formula & symmetry & system & method & remark & result \\
\hline
Nb3NiSi3 & #12 & - & DFT-r2SCAN & - & imaginary part of the dielectric constant due to interband transitions at 0.5 eV 67; imaginary part of the dielectric constant due to interband transitions at 0.75 eV 50; imaginary part of the dielectric constant due to interband transitions at 1 eV 37; imaginary part of the dielectric constant due to interband transitions at 1.25 eV 31; imaginary part of the dielectric constant due to interband transitions at 1.5 eV 25; imaginary part of the dielectric constant due to interband transitions at 2 eV 20 \\
HZO (HfZrO4) & #65 & V_Hf center, in the growth that favours it most & r2SCAN with HSE06 band edges & - & formation energy for EF in the middle of the band gap 2.50 eV \\
CaCu2Si2(103) slab & #139 & Cu termination above Si & DFT-r2SCAN & - & direction-averaged surface stress (tensile positive) -0.9 N/m \\
CdCON2H4Cl2 & #2 & self-trapped electron & r2SCAN+rVV10 & - & polaron self-trapping energy 0.65 eV; trap level below the conduction band edge 2.20 eV; lattice distortion energy 1.55 eV; hopping barrier 0.42 eV \\
Sr2AlGeP & #11 & H_i center, in the growth that favours it most & r2SCAN+rVV10 with HSE06 band edges & - & formation energy for EF in the middle of the band gap 0.71 eV \\
X1-gadolinium oxyorthosilicate & - & Nd_Gd center (9-fold site), 1 in 8 & DFT-PBEsol & - & net spin magnetisation per cell 52 Bohr magnetons; largest single-site spin moment (m_max) 6.806 Bohr magnetons \\
Fr2TlVF6 & #166 & - & r2SCAN+U & - & magnetic polarization J 0.12 T \\
PtSi2O6 & P-1 & - & DFT-r2SCAN & - & formation enthalpy -2.12 eV per atom \\
Na2O2·8H2O(001) slab & #15 & OH (out of O2H3) termination above O2H3, from the bulk band edges & DFT-HSE06 & - & CBM depth below vacuum 0.26 eV \\
La4IrSb & P21/m & - & DFT-r2SCAN & - & resistivity × MFP, worst axis 57.2 ×10⁻¹⁶ Ω m² \\
Pd10MgZn & #12 & - & DFT-r2SCAN & - & volume 14.9 Å^3/atom \\
CuInSb & #107 & - & rVV10 & - & formation enthalpy 0.18 eV per atom \\
C20H20S2 & P-1 & at 0.5 GPa & GW (G0W0@HSE06) & - & calculated band gap 4.71 eV \\
manganese tellurite (MnTeO3) & #62 & - & r2SCAN+U shifted to the HSE06 gap & - & long-wavelength refractive index 2.14; optical permittivity ε_opt 4.59; refractive index at a wavelength of 589 nm 2.21; double refraction at long wavelengths 0.122; Δn at 589 nm 0.132; Abbe value 23 \\
LaAg3Al & #107 & - & DFT-r2SCAN & - & real part of the dielectric function at 633 nm -11; ε″(633 nm) 13 \\
SrLa12Co6 & Im-3 & - & DFT-r2SCAN & - & plasma frequency ωp 1.75 eV; √⟨v_F²⟩ 2.13 ×10⁵ m/s; figure of merit ρ0λ 36.5 ×10⁻¹⁶ Ω m²; degree of transport spin polarisation -4 % \\
Ca4PSbBr2 & #10 & - & WC & - & calculated smallest valence-to-conduction band gap at the same k-point 0.952 eV \\
La2Ti2O5S2 & I4/mmm & holes & r2SCAN + spin-orbit coupling & The undoped crystal's own electrons and holes change the coefficient by 10 μV/K or more up to 10¹⁸ per cm³ at 900 K, and the second set's often at heavier doping and lower temperature too. Those values hang on the gap, and on giving electrons and holes the same relaxation time. r2SCAN usually makes a gap too narrow. HSE06 gives these bands a gap of 1.98 eV & Seebeck coefficient (1e+18 cm⁻³ doping, 900 K) 651 μV K⁻¹; Seebeck coefficient (1e+19 cm⁻³ doping, 900 K) 494 μV K⁻¹; Seebeck coefficient (1e+20 cm⁻³ doping, 900 K) 305 μV K⁻¹; Seebeck coefficient (1e+21 cm⁻³ doping, 900 K) 160 μV K⁻¹ \\
a-Ta60Hf35N5 (at.%) & - & - & DFT-r2SCAN & a learned potential made the glass; some cells are partly ordered & specific heat capacity in the harmonic approximation at 500 K 0.143 J/g·K; specific heat capacity in the harmonic approximation at 600 K 0.143 J/g·K \\
rock-salt CrN & Fm-3m & (111) surface, ending in half a plane of N over Cr & DFT-r2SCAN & - & specific surface energy 3.48 J m⁻² \\
FeRh2Pt9 & #123 & - & DFT-r2SCAN & - & density of states at the Fermi level with spin-orbit coupling 1.23 per eV per atom; spin-orbit-corrected cohesive energy E_coh 5.23 eV per atom \\
MgZr2TiC & #123 & - & DFT-r2SCAN & - & real part of the dielectric function at 633 nm 5.4; ε″(633 nm) 18 \\
Mn3Al5 & Cmmm & - & DFT-r2SCAN & - & resistivity × MFP, worst axis 24.8 ×10⁻¹⁶ Ω m² \\
BaSrCdP2 & #36 & on the lattice of BaSrZnP2 & DFT-PBEsol & - & lowest zone-centre optic mode frequency (negative when imaginary) 72.45 1/cm \\